{"formula": "rhombohedral Co3Nb", "sg": "R-3m", "xc": "GGA-PBEsol", "unit cell volume (hexagonal axes, Z = 9) [Å³]": 416.4}
{"formula": "trigonal TiZrSi2O8", "sg": "P3", "xc": "r²SCAN", "unit cell volume (12 atoms) [Å³]": 232.4}
{"formula": "triclinic CuAg2O4", "sg": "P-1", "xc": "r²SCAN+U", "unit cell volume [Å³]": 92.47, "number of formula units Z": 1}
{"formula": "orthorhombic Ga6Zr5Hf5", "sg": "Amm2", "xc": "r²SCAN", "unit-cell volume [Å³]": 639.0, "number of formula units Z": 2}